Simulation summary

ScCdNi4 (F-43m, No. 216), uniaxial strain ε = +1% along [001]
functional: DFT (PBEsol)
density of states within about 0.2 eV of the Fermi level: 0.692 states/eV per atom
energy relative to the unstrained cell: 0.695 meV/atom
uniaxial stress, positive in tension: 1.705 GPa

Ge2SeS3 (Cm)
functional: r2SCAN+rVV10
energy of formation: -0.33 eV/atom

Ti2WIn (P4/mmm, No. 123)
functional: DFT (r2SCAN)
energy of formation: -0.22 eV/atom

Na2ErYTe4 (P2/m)
functional: r2SCAN+rVV10 shifted to the HSE06 gap
refractive index at long wavelengths: 2.60
electronic permittivity: 6.78
refractive index at 589 nm: 2.92
birefringence at long wavelengths: 0.165
birefringence at 589 nm: 0.299
onset of direct absorption at 1 per μm: 2.88 eV